Simulation summary

When Mg2SrWO6 [C2/m, no. 12] is calculated with rev-vdW-DF2, the directionally averaged hole effective mass (harmonic mean) is 1.728 m_e. We ran r2SCAN on Rb2PdH2 [I4/mmm, no. 139] and found that its directionally averaged hole effective mass (harmonic mean) is 1.937 m_e. We ran PBEsol on In2O6BrCl [R3m] and found that its directionally averaged hole effective mass (harmonic mean) is 2.061 m_e, its G_H is 8.51 GPa, its polycrystalline Young's modulus (Hill) is 21.92 GPa, its elastic stiffness coefficient c11 is 41.40 GPa and its elastic stiffness coefficient c12 is 18.83 GPa. When Sc2YAl3N6 [P3m1] is calculated with r²SCAN+rVV10, the directionally averaged hole effective mass (harmonic mean) is 0.455 m_e. We ran r2SCAN on NaHg2GaS4 [Ama2] (remark: doubtful) and found that its directionally averaged hole effective mass (harmonic mean) is 0.620 m_e. We ran PBEsol on Cs2K2Na3LiTe4 [Fmm2] and found that its directionally averaged hole effective mass (harmonic mean) is 0.892 m_e, its G_H is 8.03 GPa, its polycrystalline Young's modulus (Hill) is 20.85 GPa, its Γ-point frequency of the computational cell's topmost phonon branch is 243.7 cm-1, its ΔE_mix vs. P4mm CsKNa2Te2 and P4mm CsKLi2Te2 is 9.276 meV per atom and its VRH Poisson's ratio is 0.298. We ran mBJ on LaScAl2O6 [P4/mmm, no. 123] (applied [100]–[001] shear of +1.5%) and found that its directionally averaged hole effective mass (harmonic mean) is 0.898 m_e. When In7P5As2 [I-4m2, no. 119] is calculated with vdW-DF-cx, the directionally averaged hole effective mass (harmonic mean) is 0.073 m_e. When Mg2AsSbO6 [R-3] is calculated with PBEsol, the directionally averaged hole effective mass (harmonic mean) is 1.256 m_e, the G_H is 75.05 GPa, the polycrystalline Young's modulus (Hill) is 190.7 GPa, the elastic stiffness coefficient c11 is 284.2 GPa and the elastic stiffness coefficient c12 is 99.27 GPa. We ran r²SCAN+D3(BJ) on CsRb2Au3SbAs [R3m, no. 160] and found that its directionally averaged hole effective mass (harmonic mean) is 0.570 m_e. We ran LDA on CsRbHgGeSe4 [I222, no. 23] and found that its directionally averaged hole effective mass (harmonic mean) is 0.542 m_e, its G_H is 10.65 GPa, its polycrystalline Young's modulus (Hill) is 28.20 GPa, its Γ-point frequency of the computational cell's topmost phonon branch is 264.3 cm-1, its VRH Poisson's ratio is 0.324 and its polycrystalline P-wave velocity is 2.660 km/s. When Tl2MgFCl3 [Immm, no. 71] is calculated with r2SCAN, the directionally averaged hole effective mass (harmonic mean) is 0.648 m_e. We ran LDA on Mg3ZnSeSTe2 [Pm] (2 + 2 superlattice) and found that its directionally averaged hole effective mass (harmonic mean) is 0.472 m_e. We ran PBEsol on InAl3P2SbAs [Cm, no. 8] ((100) in-plane biaxial strain of +1%) and found that its directionally averaged hole effective mass (harmonic mean) is 0.219 m_e, its strain energy is 2.032 meV per atom and its mean biaxial stress (tension positive) is 1.433 GPa. We ran LDA on C6Cl8O4 [P-1, no. 2] (3 GPa) and found that its directionally averaged hole effective mass (harmonic mean) is 2.615 m_e. When BaBeSnO4 [Cm, no. 8] is calculated with r2SCAN, the directionally averaged hole effective mass (harmonic mean) is 2.740 m_e. When KZrPO5 [C2/c] is calculated with r²SCAN+D3(BJ) (remark: doubtful), the directionally averaged hole effective mass (harmonic mean) is 0.829 m_e. We ran rev-vdW-DF2 on FeC4O4 [Ibam, no. 72] (+1% uniaxial deformation along [100]) and found that its directionally averaged hole effective mass (harmonic mean) is 2.430 m_e, its strain energy is -0.046 meV per atom and its axial stress under uniaxial loading (tensile positive) is 0.202 GPa. We ran PBEsol on Pb2HgSnS4 [R-3m, no. 166] (remark: doubtful: the gap is so narrow that the bands may be inverted) and found that its directionally averaged hole effective mass (harmonic mean) is 0.334 m_e. We ran r2SCAN on ZnN6 [C2] and found that its directionally averaged hole effective mass (harmonic mean) is 1.752 m_e. When SrCaSiO4 (calcium strontium orthosilicate) [Cmcm, no. 63] is calculated with HSE06 (remark: doubtful), the directionally averaged hole effective mass (harmonic mean) is 1.057 m_e. We ran r2SCAN on Pb3Cd2S5 [I4/mmm, no. 139] ((100) in-plane biaxial strain of +1.5%) and found that its directionally averaged hole effective mass (harmonic mean) is 0.259 m_e, its strain energy is 3.718 meV per atom and its mean biaxial stress (tension positive) is 1.592 GPa. We ran PBEsol on K3AgF4 [P63/mmc] (remark: doubtful) and found that its directionally averaged hole effective mass (harmonic mean) is 2.247 m_e. When H2AlI5 [P1, no. 1] is calculated with r²SCAN+D3(BJ) (remark: doubtful), the directionally averaged hole effective mass (harmonic mean) is 1.147 m_e. We ran PBEsol on CsRbP2F8 [C2, no. 5] (remark: doubtful) and found that its directionally averaged hole effective mass (harmonic mean) is 6.588 m_e. We ran r2SCAN on Si3Ge5O16 [P1, no. 1] (1.5 GPa) and found that its directionally averaged hole effective mass (harmonic mean) is 3.730 m_e. We ran OFR2 on CaTe2O5 [C2/c] and found that its directionally averaged hole effective mass (harmonic mean) is 2.135 m_e. When SbAlBr6 [C2/m] is calculated with r²SCAN+D3(BJ) (remark: doubtful), the directionally averaged hole effective mass (harmonic mean) is 1.841 m_e. We ran PBEsol on Pb2ClF5 [I4mm, no. 107] and found that its directionally averaged hole effective mass (harmonic mean) is 0.812 m_e and its Γ-point frequency of the computational cell's topmost phonon branch is 457.5 cm-1. We ran LDA (VWN) on MgTiRhIn [F-43m, no. 216] and found that its directionally averaged hole effective mass (harmonic mean) is 0.938 m_e. We ran BLYP on Ba3As2S8 [P-3m1, no. 164] ((0001) in-plane biaxial strain of +1.5%) and found that its directionally averaged hole effective mass (harmonic mean) is 0.876 m_e. We ran r²SCAN+D3(BJ) on Gd2In2Se5S [Cm, no. 8] and found that its directionally averaged hole effective mass (harmonic mean) is 0.449 m_e, its G_H is 16.55 GPa, its polycrystalline Young's modulus (Hill) is 42.96 GPa, its maximum site-projected spin moment is 7.013 μB and its VRH Poisson's ratio is 0.297.